First-principles data

At the r2SCAN+rVV10 level, AgMgGaTe3 (#20) shows an average volume per atom of 31.2 Å³ per atom.
At the DFT (r2SCAN) level, Hf4C2BiAs (#187) shows a CIE L* of 80, a CIELAB a* of -5, a CIELAB b* of 13 and a C* value in CIELAB color space of 14.
At the r2SCAN+rVV10 level, Pr4O3I4 (#25) (remark: 4f levels left out) shows a hull distance of 0.0 meV per atom, a density of 6.08 g/cm3 and a SOC-corrected formation energy of -2.624 eV atom⁻¹.
According to MACE-MPA-0 (machine-learned potential), Ag4CuIn (#123) has an enthalpy of formation of 0.04 eV atom⁻¹.
As measured, Ga2GeO5 (Pnnm) has a density of 4.98 g/cm³. According to DFT (r2SCAN), Ga2GeO5 (#58) has a hull distance of 14 meV per atom, a cohesive energy of 4.94 eV atom⁻¹ and a density of 4.94 g/cm3.
At the DFT (r2SCAN) level, Sc4PdAgGa2 (#166) shows an enthalpy of formation of -0.64 eV atom⁻¹.
At the DFT (PBEsol) level, AgBiW2O8 (#2) shows a calculated lowest direct band-gap energy E_dir of 1.665 eV.
According to DFT (r2SCAN), Pa2Am4O11 (#5) has a distance between the nearest protactinium and oxygen atoms of 2.22 Å and a distance between the nearest americium and oxygen atoms of 2.32 Å.